DFT results

ZnGa4 (space group P4/mmm) by r2SCAN → hull distance 98 meV atom⁻¹, crystal binding energy relative to isolated atoms 2.47 eV per atom, total DOS at the Fermi energy 0.39 per eV per atom, bare electronic specific heat coefficient γ 4.55 mJ/(mol K²), D$_{calc}$ 6.18 g cm⁻³